First-principles data

Task: estimate the r²SCAN with HSE06 band edges result for Zr substituting for Tm in TmLaO3 (space group No. 62) (remark: 4f levels left out).
Answer: charge-state transition level (+/0) referenced to the VBM 5.25 eV, charge-state transition level (+/0) under the CBM 1.19 eV, charge-state transition level (0/-) referenced to the VBM 5.50 eV, charge-state transition level (0/-) under the CBM 0.95 eV, charge-state transition level (-/2-) referenced to the VBM 5.52 eV and charge-state transition level (-/2-) under the CBM 0.93 eV

Q: What does r2SCAN give for Mg2Ag3SbO6 (space group No. 151)?
A: The αV/3 at 300 K is 8.6 10⁻⁶/K, the linear thermal expansivity α averaged over the range 300–1000 K is 10.3 10⁻⁶/K, the coefficient of thermal expansion at 300 K in the full quasiharmonic approximation is 9.0 10⁻⁶/K, the Grüneisen parameter γ at 300 K is 1.17, the thermal pressure slope αV·KT at 300 K is 2.9 MPa/K and the relative volume increase due to zero-point motion is 0.83 % of volume.